rock-salt GeSe [Fm-3m] / MACE-MPA-0 (machine-learned potential) / unit cell volume (Z = 4) 181.5 Å³ / volume per atom 22.69 Å³
tetragonal CaFe₄B₄ [P4₂/n, tetragonal] / DFT (r2SCAN) / unit cell volume 190.4 Å³ / number of atoms in the cell 18
tetragonal CrRh₅Ir₂ [I4/mmm, tetragonal] / DFT (r2SCAN) / unit cell volume 220.5 Å³ / number of formula units Z 2
monoclinic AlInGaBAs₄ [Pm, monoclinic] / DFT (PBEsol) / unit cell volume (Z = 1) 171.0 Å³ / volume per atom 21.37 Å³
tetragonal BaRhIrSi₂ [I4̄m2, tetragonal] / PET-OMat-S (machine-learned potential) / unit cell volume (Z = 2) 209.7 Å³ / volume per atom 20.97 Å³
orthorhombic TaWNb₄ [Cmmm, orthorhombic] / HSE12s / unit cell volume 209.5 Å³ / number of atoms in the cell 12
orthorhombic Ta₃Sn₂B₄ [Immm, orthorhombic] / DFT (r2SCAN) / unit cell volume (Z = 2) 246.1 Å³
tetragonal Pb₄CdTe₅ [I4/mmm, tetragonal] / DFT (r2SCAN) / unit cell volume (Z = 2) 672.9 Å³ / volume per atom 33.65 Å³
tetragonal Zn₈Pb [I4/mmm, tetragonal] / SOGGA / unit cell volume 287.1 Å³ / number of formula units Z 2
rhombohedral Mo₂CoNiSi₂ [R3m, rhombohedral] / DFT (r2SCAN) / unit cell volume (hexagonal axes) 253.6 Å³ / number of formula units Z 3
orthorhombic SrMg₂O₃ [Immm, orthorhombic] / DFT (r2SCAN) / unit cell volume (Z = 2) 146.3 Å³
monoclinic CrCo₂ [Cm, monoclinic] / PET-OMat-S (machine-learned potential) / unit cell volume (Z = 4) 129.2 Å³ / volume per atom 10.77 Å³
villiaumite (NaF) / DFT (r2SCAN) / unit cell volume 96.96 Å³ / number of atoms in the cell 8
Cs2CuAsSe4 [I-4] / hybrid DFT (HSE06) / unit cell volume 520.3 Å³ / number of atoms in the cell 16
orthorhombic La₃TlAs [Cmcm, orthorhombic] / DFT (r2SCAN) / unit cell volume 687.0 Å³ / number of atoms in the cell 20 / volume per atom 34.35 Å³
tetragonal La₂InO₂ [I4/mmm, tetragonal] / r2SCAN+rVV10 / unit cell volume 233.9 Å³ / number of atoms in the cell 10
triclinic Mg₄Hg₂Te₅S [P1, triclinic] / PET-OMAD-S (machine-learned potential) / unit cell volume (12 atoms) 382.1 Å³
V2Fe4GeSi [P4/mmm] / DFT (r2SCAN) / unit cell volume (8 atoms) 92.08 Å³ / volume per atom 11.51 Å³
monoclinic RbKN₂F [C2/m, monoclinic] / hybrid DFT (HSE06) / unit cell volume (Z = 4) 411.3 Å³
spherocobaltite (CoCO₃) / CHGNet 0.3.0 (machine-learned potential) / unit cell volume (hexagonal axes, Z = 6) 291.2 Å³
tetragonal Pt₂CoAl₃ [P4/mmm, tetragonal] / hybrid DFT (HSE06) / unit cell volume (6 atoms) 79.57 Å³
SrSnSO6 [P312] / PBE0-1/3 / unit cell volume 113.5 Å³ / number of atoms in the cell 9 / volume per atom 12.61 Å³
WC-type NbN / AM05 / unit cell volume (2 atoms) 21.58 Å³ / volume per atom 10.79 Å³
monoclinic HfSnS₄ [Pc, monoclinic] / DFT (PBEsol) / unit cell volume (Z = 2) 243.3 Å³
tetragonal ZrSiS [P4/nmm, tetragonal] / DFT (r2SCAN) / unit cell volume (6 atoms) 102.6 Å³
monoclinic Hg₃Cd₂SeTe₄ [Cm, monoclinic] / DFT (PBE) / unit cell volume 705.9 Å³ / number of formula units Z 2
tetragonal Zr₂Pd₂Zn [P4/mbm, tetragonal] / DFT (r2SCAN) / unit cell volume (10 atoms) 184.1 Å³
tetragonal AuPd₄ [I4/mmm, tetragonal] / r2SCAN+SOC / unit cell volume (10 atoms) 155.1 Å³
tetragonal Fe₄IrAl₈ [I4/mmm, tetragonal] / DFT (r2SCAN) / unit cell volume 326.3 Å³ / number of atoms in the cell 26
Chevrel phase LiMo₆S₈ / DFT (r2SCAN) / unit cell volume (hexagonal axes, 45 atoms) 820.4 Å³
Ba2BiTaO6 [Pmm2] / rev-vdW-DF2 / unit cell volume 176.5 Å³ / number of atoms in the cell 10
Mn3Ge [Pm-3m] / DFT (PBEsol) / unit cell volume 46.39 Å³ / number of atoms in the cell 4 / volume per atom 11.60 Å³